Computed values

Formula  Space group  Case  Functional  Remark  Result
rubidium hexafluoroarsenate(V)  R-3  -  r²SCAN  -  frequency of the highest phonon mode 729 cm⁻¹; highest Γ-point LO phonon wavenumber 729 cm⁻¹; first moment of the normalized phonon density of states 311 cm⁻¹; Debye temperature θD from the average phonon frequency 597 K; widest phononic band gap 142 cm⁻¹; phonon zero-point energy EZP 57.8 meV per atom
CsNdS2  R-3m  -  r2SCAN+rVV10  4f levels left out  energy above the ground-state hull 0.0 meV per atom; ρ 4.59 g/cc
C4H6O4  P2_1/c  -  r2SCAN+rVV10 shifted to the HSE06 gap  -  direct absorption onset at α = 1 μm⁻¹ 7.14 eV; computed onset energy in excess of the band gap Eg 0.10 eV; direct absorption onset at α = 10 μm⁻¹ 8.16 eV; absorption coefficient at 589 nm from direct transitions 0.00 per μm; ideal PCE at 0.5 μm absorber thickness (direct transitions only) 0.0 %
Sn3O4  P42/mbc  -  r²SCAN  -  rms thermal displacement of Sn atoms parallel to c at 298 K 0.091 Å; root mean square atomic displacement (Sn, ⊥ c, 298 K) 0.104 Å; rms thermal displacement of O atoms parallel to c at 298 K 0.087 Å; root mean square atomic displacement (O, ⊥ c, 298 K) 0.119 Å
body-centered cubic elemental lithium  -  -  r²SCAN  -  L* (CIELAB colour) 99; color coordinate a* 0.00; color parameter b* 0.00; metric chroma C*ab 0.00
glassy (In2O3)0.46(SnO2)0.54  -  -  r2SCAN+rVV10  a learned potential made the glass; this method failed its lab check; its conductivities tend to be low  thermal conductivity (Allen-Feldman, 600 K) 0.903 W/m·K
PtTeO  P4/mmm  -  GGA-PBEsol  -  ρ 11.03 g/cc; average nearest-neighbor distance ⟨dNN⟩ 2.346 Å; a 3.093 Å; length of lattice vector c 5.329 Å; average of the 4 shortest interatomic distances from the Pt site 2.187 Å
WTiRu2C4  Pmm2  -  SCAN+rVV10  -  DOS within ~0.2 eV of EF 0.254 states/eV per atom
AuPS4  P-1  -  r2SCAN+SOC  The undoped crystal's own electrons and holes change the coefficient by 10 μV/K or more up to 10¹⁸ per cm³ at 900 K, and the second set's often at heavier doping and lower temperature too. Those values hang on the gap, and on giving electrons and holes the same relaxation time. r2SCAN usually makes a gap too narrow. HSE06 gives these bands a gap of 1.90 eV  intrinsic conductivity per unit relaxation time (σ/τ) along the best-conducting principal axis at T = 600 K 0.00010 ×10¹⁸ per Ω m s; intrinsic conductivity per unit relaxation time (σ/τ) along the best-conducting principal axis at T = 900 K 0.0079 ×10¹⁸ per Ω m s; relaxation-time-normalized conductivity at 600 K (undoped, second-highest principal value) 5.6e-05 ×10¹⁸ per Ω m s; relaxation-time-normalized conductivity at 900 K (undoped, second-highest principal value) 0.0045 ×10¹⁸ per Ω m s; lowest principal conductivity over scattering time at 600 K without doping 2.4e-05 ×10¹⁸ per Ω m s; lowest principal conductivity over scattering time at 900 K without doping 0.0021 ×10¹⁸ per Ω m s
Sc3NiPd  P2_1/m  -  r²SCAN  -  minimum scandium–nickel bond distance d_min 2.46 Å; minimum scandium–palladium bond distance d_min 2.72 Å
SnSi  P2_1  -  SCAN0  -  computed electronic band gap 1.38 eV
Sr2LaSbO6  P21/c  at 600 K  r²SCAN  -  median phonon mean free path for heat conduction 9.3 nm; median speed of heat-carrying phonons 2.8 km/s; κ-weighted median phonon relaxation time 2.7 ps
GdRuGe  Pnma  -  r²SCAN  -  electron occupation of the 4s subshell per germanium atom 1.3; EF-referenced center of mass of the occupied Ge 4s partial DOS -9.05 eV; electron occupation of the 4p subshell per germanium atom 2.8; EF-referenced center of mass of the occupied Ge 4p partial DOS -3.13 eV
Ba3GaN3  P6_3/m  -  r²SCAN  -  V/N 22.9 Å³ per atom
Rb2ThBr2Cl4  I4/mmm  -  r2SCAN+rVV10  -  me* in the ab plane 20 m_e; electron effective mass along [001] 19 m_e
Ba2GaAlTe5  Cmc2_1  -  r2SCAN+rVV10  -  energy above the ground-state hull 76 meV per atom; cohesion energy 3.81 eV/atom; ρ 5.49 g/cc; formation energy with SOC -1.162 eV/atom
PbCdI2Br2  C2/m  -  r2SCAN+rVV10  -  energy above the ground-state hull 30 meV per atom; cohesion energy 2.58 eV/atom; ρ 5.68 g/cc; formation energy with SOC -0.809 eV/atom
strontium trisulfide  Aea2  -  r2SCAN+rVV10  -  energy above the ground-state hull 22 meV per atom; cohesion energy 4.02 eV/atom; ρ 3.11 g/cc
HfNbZn6  P4/mmm  -  PET-OMat-S (machine-learned potential)  -  VRH shear modulus G 47.91 GPa; Young's modulus (Voigt–Reuss–Hill average) 124.5 GPa; elastic stiffness constant C11 134.8 GPa; elastic stiffness constant C12 91.61 GPa; elastic stiffness constant C13 83.39 GPa; elastic stiffness constant C33 143.5 GPa
Ag2SbPS4  Cm  -  r²SCAN  -  formation energy from the elements -0.19 eV/atom
CaLa8Co4  C2/m  -  r²SCAN  -  density of electronic states at εF 0.78 per eV per atom
La2MgZrO6  P21/c  at 600 K  r²SCAN  -  lattice thermal conductivity (kL) 2.1 W/m·K; isotopically pure κph 2.1 W/m·K; phonon thermal conductivity κph in grains of size 100 nm 1.7 W/m·K; thermal diffusivity of the lattice 0.71 mm²/s; constant-volume heat capacity 2.95 MJ/(m³ K); anharmonic linewidth/frequency (heat-capacity-weighted, %) 6.4
Co2B  I4/mcm  Ge substituting for Co, 1 in 16  r²SCAN  doubtful  substitution energy 1.28 eV
La2CuAu3  Fmmm  -  r²SCAN  -  electron occupation of the 5d subshell per gold atom 9.6; EF-referenced center of mass of the occupied Au 5d partial DOS -4.88 eV
Hf3Ni4Si2  P-62m  -  r²SCAN  -  reflectivity at 450 nm 49 %; reflectivity at 550 nm 57 %; reflectivity at 633 nm 53 %; reflectivity at 650 nm 53 %
SrPdO3  Cmcm  -  r²SCAN  -  ρ 6.557 g/cc; average nearest-neighbor distance ⟨dNN⟩ 2.115 Å; a 3.166 Å; cell parameter along the b axis 10.21 Å; length of lattice vector c 7.583 Å; mean nearest-neighbour (NN) distance of strontium for a coordination number of 8 2.543 Å
Ti3C2Bi  P6_3/mmc  -  r²SCAN  -  interband contribution to ε2 at 3 eV 15; interband contribution to ε2 at 5 eV 11
NaMn(SO4)2  C2/m  -  r2SCAN+U  -  electron effective mass me* along the a direction 7.2 m_e; b-axis electron effective mass 14 m_e
RbLiCeO3  Cmcm  -  r²SCAN  -  ρ 4.74 g/cc; signed distance to the hull of all other phases (positive above) -7 meV per atom; cohesion energy 5.19 eV/atom
Mg2CdHgTe4  P3m1  (0001) in-plane biaxial strain of +2%, no out-of-plane cell relaxation  GGA-PBEsol  -  energy difference ΔE with respect to the unstrained lattice 7.241 meV per atom; average of the two in-plane principal stresses (tension taken as positive) 1.642 GPa
NaLiMgAlBTe5  C2221  -  B3LYP  -  static dielectric constant ε0 8.0
BaMoO4  P21/m  holes  HSE06+SOC  -  S (300 K, doping 1e+18 cm⁻³) 741 μV K⁻¹; S (300 K, doping 1e+19 cm⁻³) 543 μV K⁻¹; S (300 K, doping 1e+20 cm⁻³) 346 μV K⁻¹; S (300 K, doping 1e+21 cm⁻³) 159 μV K⁻¹